DFT results

Task: estimate the PET-OMat-S (machine-learned potential) result for NbMoRhAl (P4mm) (remark: doubtful: the cell is unstable against strain in DFT).
Answer: elastic constant C11 216.9 GPa, elastic constant C12 186.6 GPa, elastic constant C13 143.7 GPa, elastic constant C33 286.5 GPa and elastic constant C44 -61.71 GPa

Q: What does PET-MAD-S 1.6 (machine-learned potential) give for HgZnP (#216) (remark: doubtful: the cell is unstable against strain in DFT)?
A: The elastic constant C11 is 42.95 GPa, the elastic constant C12 is 64.27 GPa and the elastic constant C44 is -68.13 GPa.